Computed values

| crystal | space group | method | birefringence Δn at 589 nm for a photon energy below the direct gap | n at 589 nm (for ħω < direct Eg) |
|---|---|---|---|---|
| LiYMo2O8 (lithium yttrium molybdate) | No. 82 | r2SCAN with independent particles and HSE06's gap, at 589 nm | 0.078 | 2.15 |